When tetragonal Al2 Ga2 Sn1 (space group I4/mmm) is calculated with r2SCAN, the zz component of the Ga electric-field-gradient tensor in its principal axis system is -4.26 ×10²¹ V/m², the EFG asymmetry parameter η at the Ga site is 0.00, the magnitude of CQ(Ga) is 17.6 MHz, the frequency of the uppermost Ga NQR line is 8.81 MHz, the zz component of the Al electric-field-gradient tensor in its principal axis system is -0.07 ×10²¹ V/m² and the EFG asymmetry parameter η at the Al site is 0.00.